Conduction electrons in KNbS2 (potassium niobium sulfide) in P63/mmc, no. 194 was studied in HSE06 + SOC, where its S (900 K, doping 1e+18 cm⁻³) equals -751 uV/K, its S (900 K, doping 1e+19 cm⁻³) equals -558 uV/K, its S (900 K, doping 1e+20 cm⁻³) equals -360 uV/K and its S (900 K, doping 1e+21 cm⁻³) equals -169 uV/K. Within HSE06 + SOC, holes in Sr3MoO6 (strontium molybdenum oxide) in C2/m, no. 12 is found to have a S (900 K, doping 1e+18 cm⁻³) of 861 uV/K, a S (900 K, doping 1e+19 cm⁻³) of 663 uV/K, a S (900 K, doping 1e+20 cm⁻³) of 465 uV/K and a S (900 K, doping 1e+21 cm⁻³) of 272 uV/K. Within HSE06 + SOC, conduction electrons in Zr3WN6 (zirconium tungsten nitride) in Cmc21, no. 36 is found to have a S (900 K, doping 1e+18 cm⁻³) of -717 uV/K, a S (900 K, doping 1e+19 cm⁻³) of -519 uV/K, a S (900 K, doping 1e+20 cm⁻³) of -323 uV/K and a S (900 K, doping 1e+21 cm⁻³) of -144 uV/K. Within r²SCAN + SOC, holes in scheelite-type AgTcO4 is found to have a S (900 K, doping 1e+18 cm⁻³) of 849 uV/K, a S (900 K, doping 1e+19 cm⁻³) of 660 uV/K, a S (900 K, doping 1e+20 cm⁻³) of 462 uV/K and a S (900 K, doping 1e+21 cm⁻³) of 263 uV/K.